Simulation summary

Formula	Symmetry	System	Theory	Result
PdSiSe3	C2/m, monoclinic	at T = 600 K	r2SCAN+rVV10	median speed (heat carriers along the worst direction) 0.92 km/s; median lifetime (heat carriers along the worst direction) 14 ps
NaAgO	I4/mmm, tetragonal	-	r2SCAN	Fröhlich coupling α of the electrons 0.96; binding of the electrons' large polaron 44.5 meV; mass of the electrons' large polaron 0.715 mₑ; Fröhlich coupling α of the holes 2.31; binding of the holes' large polaron 110.4 meV